Calculated properties

| crystal | symmetry | method | Mo–C nearest-neighbor distance [angstrom] | Ti–C nearest-neighbor distance [angstrom] | Ti–Ge nearest-neighbor distance [angstrom] |
|---|---|---|---|---|---|
| Ti2Mo4Ge3C3 | C2/c | r2SCAN | 2.11 | 2.13 | 2.66 |